First-principles data

We ran DFT-r2SCAN on VTiAgO5 (C2/c) and found that its electron mass (at 11° from [101]) is 0.67 m_e, its electron mass (along b) is 1.3 m_e and its electron mass (at 8° from [10−1]) is 1.9 m_e. When La2Mn3Sb3O14 (C2/m) is calculated with r²SCAN+U, the electron mass (normal to the ab plane) is 1.4 m_e, the electron mass (along b) is 2.1 m_e and the electron mass (along a) is 6.3 m_e. We ran DFT-r2SCAN on Y5O4(TeO3)2Cl3 (C2/m) and found that its electron mass (along b) is 0.57 m_e, its electron mass (along c) is 1.5 m_e and its electron mass (normal to the bc plane) is 36 m_e. We ran r²SCAN+U on V2CrFrO7 (P2/c) and found that its electron mass (along b) is 4.2 m_e and its electron mass (along c) is 6.3 m_e. When BaLiNaGeS4 (I-4) is calculated with DFT-r2SCAN, the electron mass (in the ab plane) is 0.62 m_e and the electron mass (along c) is 0.44 m_e. When FePbNaO4 (Pmc2_1) is calculated with r²SCAN+U, the electron mass (along c) is 0.34 m_e, the electron mass (along a) is 0.34 m_e and the electron mass (along b) is 0.35 m_e. When PuSr2KCl8 (P2/m) is calculated with r²SCAN+rVV10, the electron mass (at 3° from [10−1]) is 27 m_e. When SbAtBr2 (C2/m) is calculated with r²SCAN+rVV10, the electron mass (at 6° from the normal to the bc plane) is 0.38 m_e, the electron mass (along b) is 0.41 m_e and the electron mass (at 6° from c) is 1.2 m_e. We ran r²SCAN+U+rVV10 on PdFeBr4 (I-4) and found that its electron mass (in the ab plane) is 1.7 m_e and its electron mass (along c) is 9.4 m_e. We ran DFT-r2SCAN on Ba2Te2O5 (Pm) and found that its electron mass (along b) is 0.70 m_e, its electron mass (at 6° from the normal to the bc plane) is 2.5 m_e and its electron mass (at 6° from c) is 14 m_e. When CuAg2SrCl6 (P1) is calculated with r²SCAN+rVV10, the electron mass (along [1−1−1]) is 7.9 m_e. When GeAs4Te7 (P-3m1) is calculated with r²SCAN+rVV10, the electron mass (in the ab plane) is 0.10 m_e and the electron mass (along c) is 0.31 m_e.